BaGa₂B₂O₇ (space group Cmcm, no. 63) / r2SCAN / unit cell volume (48 atoms): 593.8 Å³ / volume per atom: 12.37 Å³
hcp elemental ruthenium (space group P6₃/mmc, no. 194) / GFN1-xTB (tight binding) / cell volume: 28.13 Å³ / number of atoms in the cell: 2
zirconium(IV) silicate (ZrSiO₄) (space group F4̄3m, no. 216) / LDA / unit cell volume (24 atoms): 547.3 Å³
Sc₂ZrNbN₄ (space group P4/mmm, no. 123) / r2SCAN / conventional cell volume: 90.24 Å³ / number of atoms in the cell: 8 / volume per atom: 11.28 Å³
Sr₂TaO₄ (space group I4/mmm, no. 139) / SCAN+rVV10 / unit cell volume: 202.2 Å³ / number of atoms in the cell: 14
GeSi₃ (space group C2, no. 5) / MACE-MPA-0 (machine-learned potential) / unit-cell volume: 355.2 Å³ / number of formula units Z: 4 / volume per atom: 22.20 Å³
Mn₅Co₆Si (space group Immm, no. 71) / MACE-MPA-0 (machine-learned potential) / cell volume V (Z = 2): 278.4 Å³ / volume per atom: 11.60 Å³
ZrWN (space group P3m1, no. 156) / r2SCAN / conventional cell volume: 41.83 Å³ / number of atoms in the cell: 3
BaSrCa2As2O (space group I4mm) / MACE-MPA-0+D3(BJ) (machine-learned potential) / unit cell volume: 353.2 Å³ / number of formula units Z: 2 / volume per atom: 25.23 Å³
ThZrSb (space group I4/mmm) / r²SCAN+rVV10 / cell volume (12 atoms): 322.0 Å³
Co₂Sn₂Si (space group P3̄m1, no. 164) / MS2 / unit cell volume: 82.87 Å³ / number of atoms in the cell: 5 / volume per atom: 16.57 Å³
ZrNiBC (space group P4/nmm, no. 129) / r2SCAN / volume of the conventional unit cell (8 atoms): 85.28 Å³ / volume per atom: 10.66 Å³